Q: What does r2SCAN give for Ta4AuGaC2 in P-6m2?
A: The hull distance is 37 meV per atom, the cohesive energy is 7.21 eV atom⁻¹, the density of states at the Fermi level is 0.34 per eV per atom, the γ<sub>bare</sub> is 6.40 mJ/(mol K²), the D<sub>calc</sub> is 14.55 g/cm3 and the ΔE<sub>f</sub> with SOC is -0.551 eV atom⁻¹.

Task: estimate the r2SCAN result for Rh<sub>2</sub>PtZn<sub>4</sub> in I4/mmm, #139.
Answer: hull distance 20 meV per atom, cohesive energy 3.70 eV atom⁻¹, density of states at the Fermi level 0.17 per eV per atom, γ<sub>bare</sub> 2.80 mJ/(mol K²), D<sub>calc</sub> 10.53 g/cm3 and ΔE<sub>f</sub> with SOC -0.484 eV atom⁻¹

Task: estimate the r2SCAN result for SrRh2Ga9 in P6/mmm.
Answer: hull distance 37 meV per atom, cohesive energy 3.64 eV atom⁻¹, density of states at the Fermi level 0.14 per eV per atom, γ<sub>bare</sub> 4.0 mJ/(mol K²) and D<sub>calc</sub> 6.90 g/cm3

Task: estimate the r2SCAN result for Y<sub>2</sub>Pt<sub>4</sub>CuAs<sub>3</sub> in P-4m2, #115.
Answer: hull distance 150 meV per atom, cohesive energy 5.18 eV atom⁻¹, density of states at the Fermi level 0.48 per eV per atom, γ<sub>bare</sub> 11.3 mJ/(mol K²), D<sub>calc</sub> 11.3 g/cm3 and ΔE<sub>f</sub> with SOC -0.813 eV atom⁻¹

Task: estimate the r2SCAN result for HfMnRh<sub>2</sub> in Fm-3m, #225.
Answer: hull distance 0.0 meV per atom, cohesive energy 5.95 eV atom⁻¹, density of states at the Fermi level 0.26 per eV per atom, γ<sub>bare</sub> 2.44 mJ/(mol K²), D<sub>calc</sub> 11.66 g/cm3 and ΔE<sub>f</sub> with SOC -0.831 eV atom⁻¹

Task: estimate the r2SCAN result for BaLaSi in Pnma, #62.
Answer: hull distance 49 meV per atom, cohesive energy 4.05 eV atom⁻¹, density of states at the Fermi level 0.52 per eV per atom, γ<sub>bare</sub> 3.66 mJ/(mol K²) and D<sub>calc</sub> 4.97 g/cm3

Q: What does r2SCAN+rVV10 give for PaHSI in R3m, #160?
A: The hull distance is 13 meV per atom, the cohesive energy is 4.69 eV atom⁻¹, the density of states at the Fermi level is 0.44 per eV per atom, the γ<sub>bare</sub> is 4.16 mJ/(mol K²), the D<sub>calc</sub> is 6.90 g/cm3 and the ΔE<sub>f</sub> with SOC is -1.260 eV atom⁻¹.

Q: What does r2SCAN+rVV10 give for K<sub>4</sub>ThPu<sub>3</sub>S<sub>8</sub> in R-3m, #166?
A: The hull distance is 9 meV per atom, the cohesive energy is 4.85 eV atom⁻¹, the density of states at the Fermi level is 0.58 per eV per atom, the γ<sub>bare</sub> is 21.8 mJ/(mol K²), the D<sub>calc</sub> is 5.26 g/cm3 and the ΔE<sub>f</sub> with SOC is -1.971 eV atom⁻¹.

Task: estimate the r2SCAN result for ZrCuAl in P-62m, #189.
Answer: hull distance 0.0 meV per atom, cohesive energy 4.87 eV atom⁻¹, density of states at the Fermi level 0.36 per eV per atom, γ<sub>bare</sub> 2.55 mJ/(mol K²) and D<sub>calc</sub> 6.10 g/cm3

Task: estimate the r2SCAN result for Y<sub>2</sub>ZnIn in P4/mmm, #123.
Answer: hull distance 25 meV per atom, cohesive energy 3.54 eV atom⁻¹, density of states at the Fermi level 0.68 per eV per atom, γ<sub>bare</sub> 6.40 mJ/(mol K²) and D<sub>calc</sub> 6.07 g/cm3

Q: What does r2SCAN give for MnNi<sub>14</sub>Pt in Amm2, #38?
A: The hull distance is 53 meV per atom, the cohesive energy is 4.67 eV atom⁻¹, the density of states at the Fermi level is 1.01 per eV per atom, the γ<sub>bare</sub> is 38.1 mJ/(mol K²), the D<sub>calc</sub> is 10.02 g/cm3 and the ΔE<sub>f</sub> with SOC is -0.042 eV atom⁻¹.

Q: What does r2SCAN give for Ba<sub>8</sub>IrAg<sub>2</sub>Au in P2/m, #10?
A: The hull distance is 25 meV per atom, the cohesive energy is 3.01 eV atom⁻¹, the density of states at the Fermi level is 0.68 per eV per atom, the γ<sub>bare</sub> is 19.2 mJ/(mol K²), the D<sub>calc</sub> is 4.87 g/cm3 and the ΔE<sub>f</sub> with SOC is -0.281 eV atom⁻¹.

Q: What does r2SCAN give for ScZr2NiAu2Al3 in Amm2?
A: The hull distance is 5 meV per atom, the cohesive energy is 4.93 eV atom⁻¹, the density of states at the Fermi level is 0.53 per eV per atom, the γ<sub>bare</sub> is 11.34 mJ/(mol K²), the D<sub>calc</sub> is 7.97 g/cm3 and the ΔE<sub>f</sub> with SOC is -0.774 eV atom⁻¹.

Task: estimate the r2SCAN result for Y<sub>2</sub>Ni<sub>4</sub>SbAs<sub>3</sub> in P-4m2, #115.
Answer: hull distance 126 meV per atom, cohesive energy 4.55 eV atom⁻¹, density of states at the Fermi level 0.49 per eV per atom, γ<sub>bare</sub> 11.7 mJ/(mol K²), D<sub>calc</sub> 7.54 g/cm3 and ΔE<sub>f</sub> with SOC -0.746 eV atom⁻¹

Q: What does r2SCAN give for TaVSi in P4/nmm, #129?
A: The hull distance is 52 meV per atom, the cohesive energy is 6.40 eV atom⁻¹, the density of states at the Fermi level is 0.50 per eV per atom, the γ<sub>bare</sub> is 3.51 mJ/(mol K²), the D<sub>calc</sub> is 9.92 g/cm3 and the ΔE<sub>f</sub> with SOC is -0.632 eV atom⁻¹.

Task: estimate the r2SCAN result for RuZn<sub>6</sub> in Fm-3m, #225.
Answer: hull distance 0.0 meV per atom, cohesive energy 2.32 eV atom⁻¹, density of states at the Fermi level 0.41 per eV per atom, γ<sub>bare</sub> 6.79 mJ/(mol K²) and D<sub>calc</sub> 7.86 g/cm3

Q: What does r2SCAN give for Ca<sub>4</sub>Y<sub>3</sub>S<sub>8</sub> in C2/m, #12?
A: The hull distance is 51 meV per atom, the cohesive energy is 5.33 eV atom⁻¹, the density of states at the Fermi level is 0.16 per eV per atom, the γ<sub>bare</sub> is 5.9 mJ/(mol K²) and the D<sub>calc</sub> is 3.24 g/cm3.

Task: estimate the r2SCAN+U result for Cr<sub>2</sub>ZrO<sub>7</sub> in Pnnm, #58.
Answer: hull distance 119 meV per atom, density of states at the Fermi level 0.11 per eV per atom, γ<sub>bare</sub> 2.6 mJ/(mol K²) and D<sub>calc</sub> 2.79 g/cm3

Task: estimate the r2SCAN+U result for Ag2NiF5 in Pbam.
Answer: hull distance 36 meV per atom, density of states at the Fermi level 0.17 per eV per atom, γ<sub>bare</sub> 3.20 mJ/(mol K²) and D<sub>calc</sub> 6.35 g/cm3

Task: estimate the r2SCAN result for Nb<sub>4</sub>Mo<sub>3</sub>Re in Pmmm, #47.
Answer: hull distance 4 meV per atom, cohesive energy 6.47 eV atom⁻¹, density of states at the Fermi level 0.53 per eV per atom, γ<sub>bare</sub> 9.92 mJ/(mol K²), D<sub>calc</sub> 10.6 g/cm3 and ΔE<sub>f</sub> with SOC -0.195 eV atom⁻¹

Task: estimate the r2SCAN+rVV10 result for BaAu<sub>2</sub>SnSb in I-4m2, #119.
Answer: hull distance 94 meV per atom, cohesive energy 3.82 eV atom⁻¹, density of states at the Fermi level 0.34 per eV per atom, γ<sub>bare</sub> 4.05 mJ/(mol K²), D<sub>calc</sub> 9.73 g/cm3 and ΔE<sub>f</sub> with SOC -0.603 eV atom⁻¹

Q: What does r2SCAN give for Mo<sub>2</sub>NiPt<sub>8</sub> in C2/m, #12?
A: The hull distance is 51 meV per atom, the cohesive energy is 5.79 eV atom⁻¹, the density of states at the Fermi level is 0.89 per eV per atom, the γ<sub>bare</sub> is 23.1 mJ/(mol K²), the D<sub>calc</sub> is 18.33 g/cm3 and the ΔE<sub>f</sub> with SOC is -0.205 eV atom⁻¹.

Task: estimate the r2SCAN result for ZrPtZn2 in Cmcm.
Answer: hull distance 64 meV per atom, cohesive energy 4.22 eV atom⁻¹, density of states at the Fermi level 0.60 per eV per atom, γ<sub>bare</sub> 5.68 mJ/(mol K²), D<sub>calc</sub> 10.47 g/cm3 and ΔE<sub>f</sub> with SOC -0.641 eV atom⁻¹

Task: estimate the r2SCAN result for BaGa<sub>3</sub> in P6<sub>3</sub>/mmc, #194.
Answer: hull distance 101 meV per atom, cohesive energy 3.07 eV atom⁻¹, density of states at the Fermi level 0.62 per eV per atom, γ<sub>bare</sub> 5.88 mJ/(mol K²) and D<sub>calc</sub> 5.52 g/cm3